Computed values

Formula  Symmetry  Method  Remark  Result
Rb₃MoN₃  No. 63  DFT-r2SCAN  -  conduction-band effective mass 0.58 m_0
SnPtV<sub>6</sub>  Pm-3  DFT-r2SCAN  -  magnetization M 0.00 Bohr magnetons per atom
TaScS<sub>4</sub>  P2/m  r2SCAN+rVV10 shifted to the HSE06 gap  -  long-wavelength refractive index 3.29; high-frequency dielectric constant 10.8; real refractive index (589 nm) 4.10; double refraction at long wavelengths 0.696; birefringence at a wavelength of 589 nm 1.167; direct absorption onset at α = 1 μm⁻¹ 0.85 eV
Pb<sub>8</sub>O<sub>7</sub>S  Pm  r2SCAN+rVV10  -  ρ<sub>calc</sub> 9.15 g/cm³; energy above the convex hull of competing phases 56 meV per atom; E<sub>coh</sub> 4.13 eV per atom
InAgCu  Ima2  DFT-r2SCAN  -  C<sub>abs</sub>/V of a small sphere in water (400–700 nm) 11 μm²/μm³; C<sub>abs</sub>/V of a small sphere in water (700–1350 nm) 2.6 μm²/μm³
HfMgLa<sub>2</sub>  P4/mmm  DFT-r2SCAN  -  unscreened Drude plasma energy 3.95 eV; lowest of the three principal unscreened plasma energies 2.99 eV; lowest bulk plasmon energy 11.48 eV; plasmonic figure of merit −ε′/ε″ at 633 nm 0.68; solar absorptivity of the opaque material 32 %; fraction of daylight transmitted by a 10-nm-thick film 22 %
SnY<sub>2</sub>CaC  P4/mmm  DFT-r2SCAN  -  electric field gradient V<sub>zz</sub> at Sn 4.88 ×10²¹ V/m²; η<sub>Q</sub>(Sn) 0.00; electric field gradient V<sub>zz</sub> at C 0.50 ×10²¹ V/m²; η<sub>Q</sub>(C) 0.00
LaZn3N3  P63/mmc  DFT-r2SCAN  -  volume per atom 13.3 A^3/atom
Ni<sub>4</sub>Ti<sub>2</sub>HfAs<sub>4</sub>  Pm  DFT-r2SCAN  metallic, and in good metals electrons carry most of the heat  bulk-to-shear modulus ratio 2.15; compressional wave velocity 5.50 km s⁻¹; S-wave velocity V<sub>S</sub> 2.95 km s⁻¹; v<sub>m</sub> 3.29 km s⁻¹; Debye temperature T<sub>D</sub> 397 K; glass limit of κ<sub>lat</sub> 1.0 W/m-K
Cd5Te4Se  P3m1  r2SCAN+rVV10  -  ρ<sub>calc</sub> 5.74 g/cm³; energy above the convex hull of competing phases 14 meV per atom; E<sub>coh</sub> 2.48 eV per atom
Cr<sub>4</sub>InAgSe<sub>8</sub>  F-43m  r2SCAN and HSE06  -  static dielectric constant 11.6
GaCoCr<sub>2</sub>  Pmma  DFT-r2SCAN  -  volume per atom 12.5 A^3/atom